crystal & symmetry & system & theory & remark & net magnetic moment μ [μB/atom] \\
\hline
rhombohedral NiHfS2 & R3m, no. 160 & - & r2SCAN+rVV10 & - & 0.00 \\
tetragonal Ce2Ti2Sn2N & I4/mmm, no. 139 & - & GGA-PBE & - & 0.39 \\
tetragonal TiNbMo4 & P4/mmm, no. 123 & - & GGA-PBEsol & - & 0.00 \\
tetragonal Ba2BiSbBr2 & P-4m2, no. 115 & - & r2SCAN+rVV10 & - & 0.00 \\
orthorhombic NaGeI3 & Cmc21, no. 36 & - & r2SCAN+rVV10 & - & 0.00 \\
orthorhombic MgMnSnSe4 & Imma, no. 74 & - & r²SCAN & - & 0.00 \\
monoclinic Li3Sr2NbN4 & C2/c, no. 15 & - & r²SCAN & - & 0.00 \\
tetragonal Sr2CoMnO5 & P4/mmm, no. 123 & - & r²SCAN & the magnetic order is undecided & 0.11 \\
SrLuF5 & C2/c & - & GGA-PBE & - & 0.00 \\
monoclinic Y2Zr4O11 & Cm, no. 8 & - & GGA-PBE & - & 0.00 \\
triclinic HgPSe2S & P-1, no. 2 & - & r2SCAN+rVV10 & - & 0.00 \\
Mn2AlSb & P21 & (001) surface, 14.8 Å film & GGA-PBE & - & 1.26 \\
Li3P & Fm-3m & - & r2SCAN+rVV10 & - & 0.00 \\
YZnSb & P63/mmc & - & r²SCAN & - & 0.00 \\
cubic PbTiF6 & Fm-3m, no. 225 & - & r2SCAN+U & - & 0.00 \\
AgCrS2 & R3m & -1.5% biaxial strain in the (0001) plane & GGA-PBEsol & - & 0.75 \\